First-principles data

Q: What does r²SCAN+rVV10 give for tetragonal Sn(100)/tetragonal InGaAs2(100) [zincblende (110)] (remark: this method failed a lab check: work of separation)?
A: The ideal work of separation is 0.71 J m-2.